Calculated properties

We ran r²SCAN+rVV10 with HSE06 band edges on the point defect Li_Cd in CdIn4P4Se in R3m, No. 160 (at the defect's most favorable μ limit) and found that its formation energy with the Fermi level at midgap is 0.60 eV. When the point defect F_S in ErCuS2 in Pnma, No. 62 (4c site at fractional coordinates (0.3, 0.25, 0.26), growth optimized for forming this defect) is calculated with r²SCAN with HSE06 band edges, the formation energy with the Fermi level at midgap is 1.57 eV. We ran r²SCAN+rVV10 with HSE06 band edges on Zn vacancy in BaZnSnS4 in Fdd2 (site 16b at 0.07 0.13 0.21, in the growth that favours it most) (remark: further charges may be stable) and found that its formation energy with the Fermi level at midgap is 1.45 eV. When interstitial H in Dy3CuGeSe7 in P63 (in the growth that favours it most) is calculated with r²SCAN with HSE06 band edges, the formation energy with the Fermi level at midgap is 1.96 eV. When the point defect P_S in β-HgS in F-43m, No. 216 (at the defect's most favorable μ limit) is calculated with r²SCAN+rVV10 with HSE06 band edges (remark: further charges may be stable), the formation energy with the Fermi level at midgap is 1.26 eV. When the point defect V_Mg in chalcopyrite MgGeAs2 (at the defect's most favorable μ limit) is calculated with r²SCAN with HSE06 band edges, the formation energy with the Fermi level at midgap is 1.57 eV. We ran r²SCAN with HSE06 band edges on the point defect Li_Ho in Li3HoSb2 in P-3m1, No. 164 (at the defect's most favorable μ limit) (remark: further charges may be stable) and found that its formation energy with the Fermi level at midgap is 0.12 eV. When the point defect F_O in Sr2AlNbO6 in Fm-3m, No. 225 (at the defect's most favorable μ limit) is calculated with r²SCAN with HSE06 band edges (remark: further charges may be stable), the formation energy with the Fermi level at midgap is -0.42 eV. We ran r²SCAN with HSE06 band edges on Be on B's site in CsNa8B21O36 in I-4 (site 2c at 0 0.5 0.25, in the growth that favours it most) (remark: further charges may be stable) and found that its formation energy with the Fermi level at midgap is -0.13 eV. We ran r²SCAN+rVV10 with HSE06 band edges on interstitial H in Ag2CdGeTeSe3 in Cm (in the growth that favours it most) and found that its formation energy with the Fermi level at midgap is 1.30 eV. When the point defect Te_i in Mg3TeO6 in R3, No. 146 (at the defect's most favorable μ limit) is calculated with r²SCAN with HSE06 band edges (remark: further charges may be stable), the formation energy with the Fermi level at midgap is 5.09 eV. We ran r²SCAN+rVV10 with HSE06 band edges on Ni on Cd's site in wurtzite CdSe in P63mc (in the growth that favours it most) and found that its formation energy with the Fermi level at midgap is 0.69 eV. When the point defect Ga_Ta in SrGaTaO5 in C2/c, No. 15 (at the defect's most favorable μ limit) is calculated with r²SCAN with HSE06 band edges, the formation energy with the Fermi level at midgap is 1.13 eV. We ran r²SCAN with HSE06 band edges on the point defect F_O in Ba2CaUO6 in C2/m, No. 12 (4i site, fractional coordinates 0.27, 0, 0.19, growth regime where this defect forms most readily) and found that its formation energy with the Fermi level at midgap is -0.42 eV. When the point defect Ca_Zn in CaZnOS in P6_3mc, No. 186 (at the defect's most favorable μ limit) is calculated with r²SCAN with HSE06 band edges, the formation energy with the Fermi level at midgap is 1.42 eV. We ran r²SCAN+rVV10 with HSE06 band edges on the point defect H_i in MgCd3Se4 in P-43m, No. 215 (at the defect's most favorable μ limit) and found that its formation energy with the Fermi level at midgap is 1.60 eV. When interstitial Si in K2Ca6Si4O15 in P2/c (in the growth that favours it most) is calculated with r²SCAN with HSE06 band edges, the formation energy with the Fermi level at midgap is 3.53 eV. When the point defect Ga_Sc in Sc3Ga5O12 in Ia-3d, No. 230 (at the defect's most favorable μ limit) is calculated with r²SCAN with HSE06 band edges, the formation energy with the Fermi level at midgap is 1.41 eV. We ran r²SCAN+rVV10 with HSE06 band edges on the point defect Si_Ga in Ga3AlSb4 in P-43m, No. 215 (at the defect's most favorable μ limit) and found that its formation energy with the Fermi level at midgap is 0.81 eV. When the point defect Se_Ge in olivine-type Mg2GeSe4 (at the defect's most favorable μ limit) is calculated with r²SCAN with HSE06 band edges (remark: further charges may be stable), the formation energy with the Fermi level at midgap is 1.75 eV. When Zr on Y's site in Y(SeO3)F in P21/m (in the growth that favours it most) is calculated with r²SCAN with HSE06 band edges, the formation energy with the Fermi level at midgap is 1.18 eV. When the point defect Ag_Cd in AgCd2AlTe4 in I-42m, No. 121 (at the defect's most favorable μ limit) is calculated with r²SCAN+rVV10 with HSE06 band edges, the formation energy with the Fermi level at midgap is 0.05 eV. We ran r²SCAN+rVV10 with HSE06 band edges on the point defect Mn_Ta in Ta2PdS6 in C2/m, No. 12 (at the defect's most favorable μ limit) (remark: further charges may be stable) and found that its formation energy with the Fermi level at midgap is 1.32 eV. When vanadium incorporated on the Li sublattice in LiInMo3O8 in P3m1, No. 156 (at the defect's most favorable μ limit) is calculated with r²SCAN with HSE06 band edges (remark: further charges may be stable), the formation energy with the Fermi level at midgap is 0.65 eV. When the point defect V_Se in SrBiSe2F in P4/nmm, No. 129 (2c site at fractional coordinates (0.25, 0.25, 0.81), growth optimized for forming this defect) is calculated with r²SCAN+rVV10 with HSE06 band edges (remark: further charges may be stable; By its imaginary polar vibration the perfect crystal would distort at 0 K, and these numbers are for the undistorted form), the formation energy with the Fermi level at midgap is 0.18 eV. We ran r²SCAN with HSE06 band edges on the point defect Sn_Zn in inverse spinel Zn2SnO4 in Imma, No. 74 (4c site at fractional coordinates (0.25, 0.25, 0.25), growth optimized for forming this defect) (remark: further charges may be stable) and found that its formation energy with the Fermi level at midgap is -1.40 eV. We ran r²SCAN with HSE06 band edges on the point defect Tb_Y in Y3O4Br in Cmcm, No. 63 (Wyckoff site 8f, x = 0, y = 0.31, z = 0.6, optimal growth conditions for forming this defect) and found that its formation energy with the Fermi level at midgap is 0.07 eV. We ran r²SCAN with HSE06 band edges on the point defect V_Ba in pabstite (BaSnSi3O9) (at the defect's most favorable μ limit) (remark: further charges may be stable) and found that its formation energy with the Fermi level at midgap is 2.12 eV. When the point defect P_Si in GeSi3O8 in P3_221, No. 154 (at (x, y, z) = (0.73, 0, 2/3), Wyck. 3a, in the growth environment where this defect forms most readily) is calculated with r²SCAN with HSE06 band edges, the formation energy with the Fermi level at midgap is -0.03 eV. When the point defect Cr_i in K3MnCrO8 in R3m, No. 160 (at the chemical potentials of the host's decomposition phases) is calculated with r²SCAN with HSE06 band edges (remark: further charges may be stable), the formation energy with the Fermi level at midgap is 4.57 eV. When the point defect Se_Zn in Zn4Se3S in P-43m, No. 215 (at the defect's most favorable μ limit) is calculated with r²SCAN with HSE06 band edges (remark: further charges may be stable), the formation energy with the Fermi level at midgap is 1.80 eV. When Al on Si's site in BaBe2Si2O7 in Pmn21 (in the growth that favours it most) is calculated with r²SCAN with HSE06 band edges, the formation energy with the Fermi level at midgap is -0.23 eV.